Calculated properties

Crystal; Space group; Case; Method; Remark; Result; observed
K2CaMgH6; Fm-3m, cubic; -; r²SCAN; -; ΔHf -0.42 eV per atom; -
Ca3Ir2B; C2/c, monoclinic; neutral calcium monovacancy (V_Ca) (3-fold site), 24-atom supercell; GGA-PBEsol; -; DOS near EF (about ±0.4 eV) 0.403 states/eV per atom; -
Bi2TiO5; C2/c; -; r²SCAN; -; "me* (6° from [10−1]) 0.80 m₀; me* (15° from [101]) 1.2 m₀; electron effective mass along [010] 1.5 m₀"; -
amorphous Si89Zr11 oxynitride with 45% N; -; -; r2SCAN+rVV10; a learned potential made the glass; "density (d) 3.003 g/cm^3; modulus of elasticity in tension 134.873 GPa; mean cationic coordination number ⟨CN⟩ 4.167; avg. bond length 1.743 Å; ΔE_form -2.070 eV per atom"; -
a-Ge31S36Te33; -; -; r2SCAN+rVV10; "a learned potential made the glass; this method failed its lab check; its conductivities tend to be low"; 600 K thermal conductivity by the Allen-Feldman (AF) method 0.147 W/(m·K); -
ordered CoPSe0.5S0.5; P21, monoclinic; -; HSEsol; -; bulk modulus B 165 GPa; -
C15H12BrNO2S; P-1; -; r2SCAN+rVV10 shifted to the HSE06 gap; -; "calculated absorption edge offset above Eg 0.01 eV; direct optical absorption onset E_onset at 10 μm⁻¹ 2.97 eV; direct contribution to the absorption coefficient at 589 nm 0.00 per μm; photovoltaic efficiency limit of a 0.5 μm film from direct optical transitions 4.8 %"; -
TiNi9Si2; P4/mmm, tetragonal; -; r²SCAN; -; mean imaginary dielectric constant ε₂ due to interband transitions at wavelengths of 800 to 2500 nm 52; -
La2MgNbO6; R-3, rhombohedral; -; r²SCAN; -; "stiffness matrix element C11 292 GPa; stiffness matrix element C12 130 GPa; stiffness matrix element C13 88.9 GPa; stiffness matrix element C33 251 GPa; stiffness matrix element C44 56.2 GPa; stiffness matrix element C14 1.2 GPa"; -
Cu2GaSeS2; Cc, monoclinic; -; r²SCAN; -; "shear elastic modulus 28.8 GPa; modulus of elasticity in tension 77.2 GPa; Poisson's ratio σ 0.34; theoretical density 4.91 g/cm^3; bulk modulus 81.0 GPa; universal anisotropic index 1.1"; -
Sr2Ir3PtAs4; P-4m2, tetragonal; -; r²SCAN; -; "arsenic 4p occupation number per atom 3.7; occupied As 4p band centre relative to EF -4.53 eV"; -
FeSn4; P4/mcc, tetragonal; under biaxial strain of +0.5% in the (001) plane; r²SCAN; doubtful; calculated energy band gap 0.00 eV; -
AlVAsO6; P42nm; -; r2SCAN+U; -; "298 K rms displacement ⟨u_c²⟩^(1/2) of oxygen atoms 0.056 Å; u_rms,⊥c(O, 298 K) 0.063 Å"; -
ZnSeO3; Pnma; Co on Zn's site; r2SCAN with HSE06 band edges; -; emission FWHM at 300 K for hole capture in charge state -1 0.51 eV; -
Na3Ca3OsO8; R-3m, rhombohedral; -; HSE; -; magnitude of the largest Os magnetic moment within atomic spheres 0.45 Bohr magnetons; -
Ba2Zn4GeSi3; P-4m2; -; r²SCAN; -; ρλ figure of merit along the worst transport axis 79.2 ×10⁻¹⁶ Ω m²; -
KCeSe4; P4/nbm; -; r2SCAN+rVV10; -; "average Bader volume of K 21.6 Å^3; average Bader volume of Ce 20.3 Å^3; average Bader volume of Se 31.4 Å^3"; -
Pb3CdSn3Te7; P1; neutral Te-on-Sn antisite (site 3 of 3), 28-atom cell; GW (G₀W₀@PBE); -; "calculated largest energy gap near the Fermi level 0.452 eV; calculated HOMO-LUMO gap 0.452 eV"; -
KMg2BiSe; P21/c, monoclinic; (12-1) surface; r2SCAN+rVV10; -; γ_surf 0.41 J m⁻²; -
Hf7ZrO16; P-1; -; r²SCAN; -; "hafnium 5d occupation number per atom 1.7; occupied Hf 5d band center relative to the valence band maximum -3.41 eV; zirconium 4d occupation number per atom 1.7; occupied Zr 4d band center relative to the valence band maximum -3.36 eV; oxygen 2p occupation number per atom 4.9; occupied O 2p band center relative to the valence band maximum -2.40 eV"; -
BaSnTeO6; P312; -; r²SCAN; -; "Kurtz–Perry effective second-harmonic generation coefficient dKP 0.25 pm/V; maximum SHG coefficient d for parallel pump and harmonic polarizations 0.36 pm/V; nonlinear optical Miller delta δM 0.023 pm/V"; -
PtS; P42/m, tetragonal; under biaxial strain of +2% in the (100) plane; HSE; -; "lattice parameter c 6.725 Å; theoretical density 10.87 g/cm^3; mean nearest-neighbour (NN) spacing 2.329 Å; d_min(Pt–first shell) 2.310 Å; longest Pt–neighbour distance in the first coordination sphere 2.375 Å; strain component in the direction normal to (100) -2.012 %"; unstrained PtS (P42/mmc): density 10.04 g/cm³ (298 K)
PtAu5; C2/m, monoclinic; -; r²SCAN; -; "unscreened free-electron (Drude) plasma energy 7.21 eV; smallest eigenvalue of the unscreened plasma frequency tensor 6.64 eV; −ε′/ε″ (633 nm) 0.67; αs (opaque sample) 30 %; fraction of daylight transmitted by a 10-nm-thick film 32 %; mean imaginary dielectric constant ε₂ due to interband transitions at wavelengths of 800 to 2500 nm 21"; -
Ca3Al3N5; P-1, triclinic; -; r²SCAN; -; "F_vib(50 K) 76 meV atom⁻¹; F_vib(100 K) 75 meV atom⁻¹; F_vib(200 K) 68 meV atom⁻¹; F_vib(298 K) 54 meV atom⁻¹; F_vib(600 K) -21 meV atom⁻¹; F_vib(1000 K) -176 meV atom⁻¹"; -
ordered Li2Zr0.5Ti0.5O3; C2, monoclinic; -; r²SCAN; -; volume per atom 9.6 Å^3/atom; -
ordered Ge1.5Sn0.5O3; R-3, rhombohedral; -; MACE-MPA-0 (machine-learned potential); -; min. optical phonon freq. at Γ (imag. as negative) -29.93 cm-1; -
Zn2IBr3; P-4m2; -; MACE-MPA-0 (machine-learned potential); without LO-TO splitting; highest Γ-point phonon frequency 128 cm-1; -
MgSb2F12; C2, monoclinic; -; r2SCAN + SOC; -; "spin-splitting energy ΔE (VB) 1 meV; spin-orbit-induced spin splitting in the conduction band 0.00 meV"; -
SrTa2O6; C2/m, monoclinic; for T = 600 K; r²SCAN; -; "third-order force as a percentage of the second-order force for classical thermal displacements 20; four-phonon scattering as a percentage of all scattering of heat-carrying phonons 10; wave-like tunneling share of κL in percent 9"; -
Y3MgZn; Cmcm, orthorhombic; -; r²SCAN; -; "nearest-neighbour Y–Zn distance 3.14 Å; nearest-neighbour Y–Mg distance 3.17 Å"; -
IrPd3; I4/mmm, tetragonal; -; r²SCAN; -; "Bader partial charge averaged over Ir sites -0.06 e; Bader partial charge averaged over Pd sites 0.02 e"; -
Sn3PSe2; I4/mmm, tetragonal; -; r2SCAN+rVV10; -; "shear elastic modulus 25.7 GPa; modulus of elasticity in tension 67.1 GPa; Poisson's ratio σ 0.31; theoretical density 6.07 g/cm^3; bulk modulus 56.5 GPa; universal anisotropic index 2.4"; -